Calculated properties

Cu2PtSi in P1 / r²SCAN / mass density: 11.40 g cm⁻³ / decomposition energy ΔE_d (compound minus competing phases): 86 meV atom⁻¹ / crystal binding energy relative to isolated atoms: 4.79 eV per atom / total DOS at the Fermi energy: 0.24 per eV per atom
CdZnTe2 in Pmc21 / HSE06 / mass density: 5.603 g cm⁻³ / average nearest-neighbour interatomic distance: 2.707 angstrom / length of lattice vector a: 4.474 angstrom / b-axis length: 7.784 angstrom / c: 7.368 angstrom / average bond length from Zn to its 4 closest atoms: 2.676 angstrom
HfZr2N4 in Imma / r²SCAN / mass density: 7.34 g cm⁻³ / decomposition energy ΔE_d (compound minus competing phases): 34 meV atom⁻¹ / crystal binding energy relative to isolated atoms: 7.07 eV per atom
HfWO5 in P21/c / r2SCAN+rVV10 / mass density: 8.66 g cm⁻³ / decomposition energy ΔE_d (compound minus competing phases): 37 meV atom⁻¹ / crystal binding energy relative to isolated atoms: 7.14 eV per atom
amorphous B58Si27Al15 oxide / r2SCAN+rVV10 (remark: a learned potential made the glass) / ρ: 2.123 g cm⁻³ / E: 39.973 GPa / mean cationic coordination number ⟨CN⟩: 3.435 / average nearest-neighbor bond length: 1.514 angstrom / E_form: -2.727 eV per atom
BaCaTiO4 in P21/m / r²SCAN (remark: elastically unstable) / mass density: 4.08 g cm⁻³
Zn3Cd2In2S8 in F222 / r²SCAN / mass density: 4.335 g cm⁻³ / average nearest-neighbour interatomic distance: 2.366 angstrom / length of lattice vector a: 10.98 angstrom / b-axis length: 11.16 angstrom / c: 11.34 angstrom / average bond length from Zn to its 4 closest atoms: 2.365 angstrom
amorphous Hf72W28 oxide / r2SCAN+rVV10 (remark: a learned potential made the glass) / ρ: 8.123 g cm⁻³ / E: 110.771 GPa / mean cationic coordination number ⟨CN⟩: 6.033 / average nearest-neighbor bond length: 2.034 angstrom / E_form: -3.211 eV per atom
Fe3Co5NiGaSi2 in Pmn21 / r²SCAN / mass density: 7.98 g cm⁻³ / decomposition energy ΔE_d (compound minus competing phases): 27 meV atom⁻¹ / crystal binding energy relative to isolated atoms: 4.89 eV per atom / total DOS at the Fermi energy: 0.38 per eV per atom
MnTiO4 in Cmmm / r²SCAN / mass density: 4.70 g cm⁻³ / decomposition energy ΔE_d (compound minus competing phases): 20 meV atom⁻¹ / crystal binding energy relative to isolated atoms: 5.86 eV per atom
BiSc3Te2 in Immm / r²SCAN / mass density: 6.37 g cm⁻³ / decomposition energy ΔE_d (compound minus competing phases): 53 meV atom⁻¹ / crystal binding energy relative to isolated atoms: 4.29 eV per atom / total DOS at the Fermi energy: 0.64 per eV per atom
V4SiTe8 in F-43m / r2SCAN+rVV10 / mass density: 6.16 g cm⁻³
glassy Nb2O5–TiO2–PbO (50.4 mol% Nb2O5, 30.1 mol% TiO2, 19.5 mol% PbO) / r2SCAN+rVV10 (remark: a learned potential made the glass) / ρ: 4.735 g cm⁻³ / E: 69.741 GPa / mean cationic coordination number ⟨CN⟩: 5.632 / average nearest-neighbor bond length: 2.034 angstrom / E_form: -2.814 eV per atom
Co2MnSi in P4/mmm / r²SCAN / mass density: 7.61 g cm⁻³ / decomposition energy ΔE_d (compound minus competing phases): 77 meV atom⁻¹ / crystal binding energy relative to isolated atoms: 4.75 eV per atom / total DOS at the Fermi energy: 0.31 per eV per atom
Cr5Pb in Cmmm / r²SCAN / mass density: 9.840 g cm⁻³ / average nearest-neighbour interatomic distance: 2.488 angstrom / length of lattice vector a: 4.115 angstrom / b-axis length: 9.223 angstrom / c: 4.154 angstrom / mean distance between the lead site and the 14 closest atoms: 2.777 angstrom
IrNi3Pt6Al2 in P3m1 / r²SCAN / mass density: 15.74 g cm⁻³ / average nearest-neighbour interatomic distance: 2.523 angstrom / length of lattice vector a: 4.254 angstrom / c: 10.72 angstrom / avg. 1NN shell distance (Pt site): 2.797 angstrom